Simulation summary

Formula  Space group  Functional  E_form [eV/atom]
Ra3CaSn2O6  P-3m1  r2SCAN meta-GGA  -2.46
K2IrCl4F2  I4/mmm  r2SCAN meta-GGA  -1.74
Ta3NbNi2  Cmmm  r2SCAN meta-GGA  -0.23
YSc3O6  R-3  DFT (PBEsol)  -3.53